At the r2SCAN+rVV10 level, orthorhombic Ba2GaSbS5 (Cmc21) shows a unit-cell volume (Z = 4) of 937.8 Å³.

At the r2SCAN+rVV10 level, tetragonal CuIn2PS2 (I-4m2) shows a unit-cell volume of 269.3 Å³, a number of atoms in the cell of 12 and a volume per atom of 22.44 Å³.

According to r²SCAN, CaMnCl6 (R-3) has a unit-cell volume (hexagonal axes, Z = 3) of 575.5 Å³.

According to r2SCAN+D3(BJ), orthorhombic InGa2N3 (Cmc21) has a unit-cell volume (Z = 4) of 300.0 Å³ and a volume per atom of 12.50 Å³.

According to GGA-PBEsol, monoclinic Na4Ni5Pd (Cm) has a unit-cell volume (Z = 2) of 345.9 Å³.

At the r²SCAN level, Pd8Au2Tl (C2/m) shows a unit-cell volume of 350.7 Å³ and a number of atoms in the cell of 22.

According to GGA-PBE, PrCr9Ge4 (I4/mcm) has a unit-cell volume (56 atoms) of 801.4 Å³.

According to r2SCANh, tetragonal CuInSiTe4 (I-4) has a unit-cell volume (14 atoms) of 441.8 Å³ and a volume per atom of 31.56 Å³.

At the GGA-PBEsol level, tetragonal Fe2PbSi (P4/mmm) shows a unit-cell volume (Z = 1) of 59.13 Å³ and a volume per atom of 14.78 Å³.

According to r²SCAN, tetragonal HgInAt4 (I-4) has a unit-cell volume (12 atoms) of 573.6 Å³.

According to mBEEF, orthorhombic PdSnSb2 (Cmmm) has a unit-cell volume (8 atoms) of 191.7 Å³.

According to r2SCAN+rVV10, triclinic C15H9NO4 (P-1) has a unit-cell volume of 559.1 Å³, a number of formula units Z of 2 and a volume per atom of 9.640 Å³.

According to optB88-vdW, Hf2TaSe3Te3 (P3m1) has a unit-cell volume (Z = 1) of 247.6 Å³.

At the HSE level, trigonal Mg2Cd4Se5Te (P3m1) shows a unit-cell volume of 350.1 Å³, a number of atoms in the cell of 12 and a volume per atom of 29.18 Å³.

At the r²SCAN level, orthorhombic Sr2CaAu (Pnma) shows a unit-cell volume of 615.4 Å³ and a number of formula units Z of 4.

According to r²SCAN, AgZr4InC2 (P-6m2) has a unit-cell volume of 143.2 Å³ and a number of atoms in the cell of 8.

At the r2SCAN+U+rVV10 level, trigonal ThPo2 (P-3m1) shows a unit-cell volume (Z = 1) of 126.2 Å³.

According to r2SCAN+U, Magnéli phase V5O9 has a unit-cell volume of 283.6 Å³ and a number of formula units Z of 2.

At the r2SCAN+U+rVV10 level, trigonal InV2Cl6 (P-31m) shows a unit-cell volume of 210.8 Å³ and a number of formula units Z of 1.

At the r²SCAN level, cubic double perovskite Ba2HoOsO6 shows a unit-cell volume (40 atoms) of 582.4 Å³.

At the r²SCAN level, orthorhombic Pt3SnSb2 (Cmcm) shows a unit-cell volume of 495.3 Å³ and a number of atoms in the cell of 24.

At the r2SCAN+rVV10 level, trigonal Na2(BH4)Cl (P-3m1) shows a unit-cell volume (Z = 2) of 191.5 Å³.

According to PET-OMAD-S (machine-learned potential), cubic BeTiIrGa (F-43m) has a unit-cell volume of 210.8 Å³, a number of formula units Z of 4 and a volume per atom of 13.18 Å³.

According to r²SCAN, trigonal Mg2Cd4S3Se3 (P3m1) has a unit-cell volume (12 atoms) of 314.5 Å³.